Simulation summary

formula & space group & theory & bulk modulus K [GPa] \\
\hline
bismuth zinc titanate & P1, no. 1 & r2SCAN+D4 & 46 \\
MgZnSi2As4 & I-4 & r²SCAN & 71 \\